{"formula": "Zr6PtN4", "sg": "Cmcm", "xc": "r2SCAN", "real part of the dielectric function at 633 nm": -6.2, "imaginary permittivity ε″ at 633 nm": 18}
{"formula": "PtSSe on PdS2", "xc": "r2SCAN+rVV10 with HSE06 band edges", "remark": "this method failed a lab check: barrier for holes", "valence-band edge of the bottom layer above that of the top layer [eV]": -0.224}